Simulation summary

TiVZn₆ (Fm3̄m)
functional: DFT (r2SCAN)
D_calc: 7.13 g/cm3
energy relative to the most stable decomposition products: 8 meV/atom
cohesive energy: 2.43 eV per atom
DOS at EF: 0.43 per eV per atom

Ba2Au (I4/mmm), Sr substituting for Ba, 1 in 18
functional: DFT (r2SCAN)
lattice parameter along the a axis: 4.052 Å
lattice constant c: 15.20 Å
average distance from the dopant site to its 9 nearest neighbors: 3.695 Å
ΔV_atom/V_atom: -0.844 %

Pb₃MoO₆ (C2/m)
functional: PET-OMAD-S (machine-learned potential)
lowest zone-center optical phonon frequency (negative if imaginary): -90.93 cm⁻¹

Ba₂GeSb₄S₁₀ (P4₂/mbc), europium substituting for antimony, 8h site at (0.04, 0.84, 0)
functional: r2SCAN+rVV10 with HSE06 band edges
ZPL energy for electron capture by the 0 charge state: 1.15 eV
reorganisation energy λ for electron capture by a centre of charge 0: 0.39 eV
average phonon energy for electron capture in charge state 0: 14 meV
lower limit of the Huang-Rhys parameter for electron capture at q = 0: 27.8
classical activation energy for non-radiative electron capture by a centre of charge 0: 0.36 eV
emission peak energy for radiative electron capture in charge state 0: 0.75 eV

Ti3P-type Nb₃Si (P4₂/n)
functional: DFT (r2SCAN)
formation enthalpy: -0.48 eV per atom

Y5Hf3N8 (R-3m)
functional: DFT (r2SCAN)
Drude plasma energy ħΩ_p: 5.83 eV
Fermi-surface rms average of vF: 9.73 ×10⁵ m/s
bulk resistivity × electron mean free path: 14.2 ×10⁻¹⁶ Ω m²
lowest free-carrier plasma energy: 5.82 eV
ωp,max: 5.84 eV
ρλ along the most favorable axis: 14.1 ×10⁻¹⁶ Ω m²

Rb₂Mg₃CdF₁₂ (R3̄m)
functional: DFT (r2SCAN)
E_hull: 80 meV/atom
cohesive energy: 3.96 eV per atom
D_calc: 3.47 g/cm3

Ti₅CoSb₂ (I4/mcm)
functional: DFT (r2SCAN)
Drude plasma energy ħΩ_p: 2.15 eV
Fermi-surface rms average of vF: 1.82 ×10⁵ m/s
bulk resistivity × electron mean free path: 21.1 ×10⁻¹⁶ Ω m²
lowest free-carrier plasma energy: 1.89 eV
ωp,max: 2.60 eV
ρλ along the most favorable axis: 14.9 ×10⁻¹⁶ Ω m²

Na₂PdF₄ (P2₁/c)
functional: hybrid DFT (HSE06)
theoretical electronic band gap: 3.64 eV

hexagonal La2O2S (P-3m1), holes
functional: HSE06 + spin-orbit coupling
peak relaxation-time-normalized power factor at 300 K: 9.7 ×10¹⁰ W/(m K² s)
peak relaxation-time-normalized power factor at 600 K: 25 ×10¹⁰ W/(m K² s)
peak relaxation-time-normalized power factor at 900 K: 39 ×10¹⁰ W/(m K² s)

AuS (C2/c)
functional: DFT (r2SCAN)
average interband dielectric loss factor ε″ over the 800–2500 nm band: 11

Sr2Nb5O9 (P4/mmm), (101) surface, ending in 2 O over Nb2O2
functional: DFT (r2SCAN)
vacuum work function: 3.73 eV

Li₄MnU₃Se₈ (R3̄m)
functional: DFT (r2SCAN)
unsigned on-site spin magnetic moment (Mn, w/ SOC): 4.48 μ_B
unsigned on-site spin magnetic moment (U, w/ SOC): 2.28 μ_B
total ms (with SOC): 2.68 μB per formula unit

BaHfGeO₅ (C2/c)
functional: DFT (r2SCAN)
remark: elastically unstable
elastic modulus c44: -22.4 GPa
elastic modulus c55: 78.4 GPa
elastic modulus c66: 46.1 GPa
elastic modulus c15: 49.6 GPa
elastic modulus c25: 5.5 GPa
elastic modulus c35: -22.4 GPa

Ti₃Cu₄ (I4/mmm), ε_[001] = +1%, uniaxial
functional: EAM (force field)
remark: doubtful: it relaxed to a cell whose proportions differ from the given one's by over 8%; without LO-TO splitting
maximum zone-center phonon frequency (no LO-TO splitting): 275 cm⁻¹

Rb₂MoO₃(SeO₃) (Pnma), calculated at 300 K
functional: DFT (r2SCAN)
third-order force as a percentage of the second-order force for classical thermal displacements: 16

CsGeClF₂ (P2₁/m)
functional: r2SCAN+rVV10 shifted to the HSE06 gap
refractive index along c* at a wavelength of 589 nm: 1.63
real part of the refractive index for E ∥ b at 589 nm: 1.69
index of refraction along a at a wavelength of 589 nm: 1.91

Ta4Nb4Cr12Co3Ni (C2/m)
functional: DFT (PBEsol)
D_calc: 10.29 g/cm3
average nearest-neighbor distance: 2.508 Å
lattice parameter along the a axis: 9.825 Å
unit cell dimension b: 9.436 Å
lattice constant c: 8.176 Å
conventional-cell β: 123.7 °

Sc2PdSb3 (P-4m2), -0.75% biaxial strain in the (001) plane
functional: HSEsol
density of states within about 0.2 eV of the Fermi energy: 0.424 states/eV per atom

ordered LaSn₀.₅Ge₀.₅ (P2₁/m)
functional: DFT (r2SCAN)
compression modulus: 63 GPa

CaZrTeO₆ (P3̄1c), holes in the valence band
functional: HSE06 + spin-orbit coupling
remark: The holes are so heavy that they may hop rather than move in bands, which the calculation assumes
S (300 K, doping 1e+18 cm⁻³): 819 uV/K
S (300 K, doping 1e+19 cm⁻³): 621 uV/K
S (300 K, doping 1e+20 cm⁻³): 422 uV/K
S (300 K, doping 1e+21 cm⁻³): 224 uV/K

BiCuOS (P4/nmm)
functional: r2SCAN shifted to the HSE06 gap
refractive index perpendicular to the c axis at 589 nm: 3.50
n (E ∥ c, λ = 589 nm): 3.54

Cu₃AsS₄ (I4̄2m), magnesium substituting for copper, Wyck. 2a, frac. coords. 0 0 0, most defect-favoring growth limit
functional: r2SCAN with HSE06 band edges
remark: further charges may be stable
formation energy ΔEf with the Fermi level at the center of the bandgap: 0.75 eV

Ti₃Mo (Immm), double counting: fixed, bands: r2scan, kelvin: 600
functional: r2SCAN+DMFT at 600 K with a fixed double counting
share of the density of states projected onto magnetic ions at the poorer gap edge in dynamical mean-field theory (0 if there is no gap or a wide band sets it): 0.00 %